formula & symmetry & functional & conventional cell volume (hexagonal axes, Z = 33) [Å³] \\
\hline
Li4O3 & R3m & DFT (r2SCAN) & 1890 \\